| crystal | space group | functional | result |
|---|---|---|---|
| monoclinic HfAu8Zn2 | C2/m | r2SCAN meta-GGA | ω_p 4.45 eV; RMS Fermi velocity 6.90 ×10⁵ m/s; figure of merit ρ_0λ 18.2 ×10⁻¹⁶ Ω m²; ω_p,min 3.84 eV; maximum plasma energy ħω_p 4.79 eV; product of resistivity and electron mean free path along the most favourable axis 15.5 ×10⁻¹⁶ Ω m² |
| tetragonal Sc3MnCu2 | P4/mmm | r2SCAN meta-GGA | formation energy -0.2 eV atom⁻¹ |